{"formula": "TaTiN", "sg": "P31m", "xc": "PBEsol+SOC", "remark": "doubtful: it includes the strain energy of another functional's geometry", "E_f [eV atom⁻¹]": -1.28}
{"formula": "orthorhombic TaO(AsO4)", "sg": "Pnma", "xc": "DFT-r2SCAN", "E_f [eV atom⁻¹]": -2.22}